Calculated properties

- film of MnPd (110) on GaGeTe (0001): r2SCAN+rVV10 shortest distance across 2.70 Å, interface dipole 0.13 eV
- CsBO2 in R-3c: r²SCAN (remark: without LO-TO splitting) highest zone-center phonon frequency 1526 cm-1
- Hf₂CuAs₃ (hafnium copper arsenide) in P4̄m2, No. 115: r²SCAN states at Fermi level with spin-orbit coupling 0.32 per eV per atom
- moganite (SiO2) in C2/c, interstitial Li: r2SCAN with HSE06 band edges (remark: further charges may be stable) transition level above valence band (+1/0) 6.32 eV, transition level below conduction band (+1/0) 1.46 eV